Computed values

r2SCAN run on PrPaO₄ (space group I4₁/amd, no. 141) finished: cell volume V (24 atoms) = 332.4 Å³